DFT results

Mn4Ir3RhSi4 in Pm, monoclinic / GGA-PBE / unit cell volume 167.8 Å³ / number of formula units Z 1
Li4OBrI in I4mm, tetragonal / r²SCAN / cell volume 236.5 Å³ / number of atoms in the cell 14
C2GeSi in R3m / GGA-PBEsol / conventional cell volume (hexagonal axes) 134.5 Å³ / number of atoms in the cell 12 / volume per atom 11.21 Å³
AgBF4 (silver(I) tetrafluoroborate) in Cmcm, orthorhombic / DFT-LDA / volume of the conventional unit cell 287.5 Å³ / number of atoms in the cell 24
Li3Hf2Ir3B in R3m / PET-OMat-S (machine-learned potential) / volume of the unit cell (hexagonal axes) 376.4 Å³ / number of formula units Z 3
Sc4GaN5 in Immm, orthorhombic / SevenNet-0 (machine-learned potential) / conventional cell volume 222.4 Å³ / number of formula units Z 2
Zn3F7 in Pmmm, orthorhombic / r2SCAN+rVV10 / unit cell volume 130.8 Å³ / number of atoms in the cell 10 / volume per atom 13.08 Å³
Sr2TiMoO6 in P4/mmm / GGA-PBEsol / cell volume 120.9 Å³ / number of atoms in the cell 10
Ta3W2Ru in P3m1, trigonal / GGA-PBEsol / volume of the unit cell 96.87 Å³ / number of atoms in the cell 6
BiScO2S in P4mm, tetragonal / GGA-PBEsol / unit-cell volume 87.00 Å³ / number of formula units Z 1
RuCoIr2Si8 in P2/m, monoclinic / DFT-LDA / unit cell volume 170.2 Å³ / number of formula units Z 1 / volume per atom 14.18 Å³
NbAu2 in P6/mmm, hexagonal / BEEF-vdW / unit-cell volume 53.70 Å³ / number of atoms in the cell 3 / volume per atom 17.90 Å³